Crystal  Space group  Theory  Result
monoclinic CuAl<sub>2</sub>CrTi<sub>2</sub>S<sub>8</sub>  #8  r2SCAN  mean phonon frequency 253 cm-1; Debye temperature of the mean phonon frequency 486 K; widest phonon gap 12 cm-1; zero point energy 47.1 meV/atom; isochoric specific heat at 298 K 0.584 J/(g K)
orthorhombic LaAg<sub>2</sub>  #74  r2SCAN  density 8.04 g/cm³; energy above competing phases -35 meV/atom; cohesive energy 3.52 eV/atom; states at Fermi level 0.80 per eV per atom